{"formula": "Pd2FeGa", "sg": "I4/mmm", "xc": "r2SCAN meta-GGA", "magnetic moment per formula unit [μB]": 0.00}
{"formula": "Co6Zn2CN", "sg": "P4/mmm", "xc": "r2SCAN meta-GGA", "remark": "the magnetic order is undecided", "magnetic moment [μB/formula unit]": 6.45}
{"formula": "CsFe6Co14As6", "sg": "P-3m1", "xc": "r2SCAN meta-GGA", "total magnetic moment [μB per formula unit]": 39.95}
{"formula": "EuOBr", "sg": "P4/nmm", "xc": "r2SCAN+rVV10", "net moment per formula unit [μB]": 6.0}
{"formula": "Hf2Si3", "sg": "P2/m", "xc": "r2SCAN meta-GGA", "magnetic moment [μB per formula unit]": 0.00}
{"formula": "ZnNi3S4", "sg": "Cmc21", "xc": "r2SCAN+rVV10", "net moment m per formula unit [μB]": 0.00}
{"formula": "K4Pb3O8", "sg": "R-3m", "xc": "r2SCAN meta-GGA", "magnetic moment per formula unit [μB]": 0.00}
{"formula": "MgRuSn4", "sg": "I4/mcm", "xc": "DFT (PBEsol)", "magnetic moment per formula unit [μB]": 0.00}
{"formula": "PuNi2Si2", "sg": "I4/mmm", "xc": "r2SCAN+rVV10", "net moment per formula unit [μB]": 0.00}
{"formula": "BaHg2InTe4", "sg": "P222", "xc": "r2SCAN meta-GGA", "net magnetic moment [μB per formula unit]": 0.00}
{"formula": "chromium(III) sulfide (Cr2S3)", "sg": "P-31c", "xc": "r2SCAN meta-GGA", "total magnetic moment [μB/formula unit]": 1.5}
{"formula": "CsPu(PO4)2", "sg": "P-3", "xc": "r2SCAN meta-GGA", "net magnetic moment [μB per formula unit]": 3.0}
{"formula": "Ni7Ir", "sg": "Fm-3m", "xc": "r2SCAN meta-GGA", "net moment [μB/formula unit]": 6.1}
{"formula": "MnPt3", "sg": "P4/mmm", "xc": "WC", "remark": "not the ground state", "net moment per formula unit [μB]": 3.65}
{"formula": "Ni3Cu", "sg": "I4/mmm", "xc": "PW91", "total magnetic moment [μB/formula unit]": 1.50}
{"formula": "V2NiPt3Si6", "sg": "Fmm2", "xc": "r2SCAN meta-GGA", "remark": "another spin order may be lower", "magnetic moment [μB/formula unit]": 1.94}
{"formula": "AlSiTe", "sg": "R-3m", "xc": "r2SCAN+rVV10", "net moment [μB/formula unit]": 0.00}
{"formula": "La2MnSb4", "sg": "P-4m2", "xc": "r2SCAN+rVV10", "magnetic moment [μB per formula unit]": 4.52}
{"formula": "magnesium indium selenide (MgIn2Se4)", "sg": "P-42m", "xc": "r2SCAN+rVV10", "total spin moment per formula unit [μB]": 0.00}
{"formula": "InFePBr", "sg": "P4mm", "xc": "rev-vdW-DF2", "remark": "another spin order may be lower", "total spin moment per formula unit [μB]": 2.20}
{"formula": "Fe5Co4Al", "sg": "Amm2", "xc": "r2SCAN meta-GGA", "magnetic moment [μB per formula unit]": 19.69}
{"formula": "ScTiRuCo", "sg": "P4mm", "xc": "TM", "net moment m per formula unit [μB]": 0.31}
{"formula": "Sc5Sb2Te2", "sg": "Cmce", "xc": "r2SCAN+rVV10", "net moment [μB/formula unit]": 0.00}
{"formula": "C5H8N2Cl2", "sg": "Cmcm", "xc": "r2SCAN+D4", "net moment m per formula unit [μB]": 0.00}